Simulation summary

At the DFT (r2SCAN) level, BaScNpO6 (P-31c) shows a unit cell volume of 300.8 Å³ and a number of atoms in the cell of 18.

According to r2SCAN+D3(BJ), C₇H₇NO₂S₄ (P2₁/c, #14) has a cell volume of 992.5 Å³ and a number of atoms in the cell of 84.

According to MACE-MPA-0 (machine-learned potential), MoAu₅ (Cmmm, #65) (remark: not the ground state) has a cell volume of 212.7 Å³ and a number of atoms in the cell of 12.

According to MACE-MPA-0 (machine-learned potential), Hf2Zr4C3N3 (C2/m) has a volume of the unit cell of 300.8 Å³ and a number of formula units Z of 2.

At the hybrid DFT (HSE06) level, CoGa2 (P4/mmm) shows a cell volume (3 atoms) of 43.74 Å³.

At the r2SCAN+rVV10 level, PbSn₃O₈ (P2₁/c, #14) shows a cell volume of 298.6 Å³ and a number of atoms in the cell of 24.

At the optB86b-vdW level, CdI2-type hafnium diselenide shows a conventional cell volume (Z = 1) of 74.59 Å³.

According to DFT (r2SCAN), Be₃CdS₃Se (R3m, #160) has a unit cell volume (hexagonal axes, Z = 3) of 419.5 Å³.

According to DFT (r2SCAN), NiTi₂NbN₅ (Cm, #8) has a unit cell volume (Z = 2) of 194.6 Å³.

According to PET-OMat-S (machine-learned potential), RuPd₂NiGe₂ (P4₂/nmc, #137) has a volume of the conventional unit cell of 176.6 Å³, a number of atoms in the cell of 12 and a volume per atom of 14.72 Å³.

According to DFT (r2SCAN), MgZr₈ (I4/mmm, #139) has a unit cell volume (Z = 2) of 416.9 Å³.

According to hybrid DFT (HSE06), CoIr₇ (Fm3̄m, #225) has a cell volume V of 443.4 Å³ and a number of atoms in the cell of 32.

According to RPBE, EuCdGeSe₄ (Ama2, #40) has a cell volume V of 835.0 Å³ and a number of atoms in the cell of 28.

At the r2SCAN+rVV10 level, CaLa₂Te₄ (I4̄2d, #122) shows a volume of the unit cell of 900.2 Å³ and a number of formula units Z of 4.

At the hybrid DFT (HSE06) level, BiMn₃(IO₃)(SeO₃)₇ (P1, #1) shows a unit cell volume (Z = 1) of 573.1 Å³.

At the rVV10 level, TaNb₂WSe₈ (Pmm2, #25) shows a cell volume V (12 atoms) of 271.5 Å³.